Calculated properties

compound, symmetry, theory, "superconducting gap variation across the Fermi surface (r2SCAN, SOC-corrected where applicable) [%]", London magnetic penetration depth of the defect-free crystal (r2SCAN plus any SOC correction) [nm], "ξ_0 (clean limit, r2SCAN + any SOC correction) [nm]", "λ × mean-squared phonon energy from r2SCAN (SOC correction included, if any) [meV²]", "logarithmic average phonon frequency ω_log in r2SCAN, including any spin-orbit correction [meV]"
YCoSi2, Cmcm, r2SCAN, 55, 51, 469, 292, 19.0